GGA-PBEsol gives RuAl3 (P42/mnm) a cell volume V of 274.7 Å³ and a number of formula units Z of 4.
r2SCAN meta-GGA predicts that Au₄AgSn₃ (Pmm2) has a unit cell volume of 177.7 Å³ and a number of atoms in the cell of 8.